We ran r2SCAN with HSE06 band edges on Oᵢ in Zn₃BeO₄ [Pmn2₁] (remark: further charges may be stable) and found that its no. of unpaired electrons for defect charge +1 is 1, its no. of unpaired electrons for defect charge 0 is 0.00 and its no. of unpaired electrons for defect charge -2 is 0.00.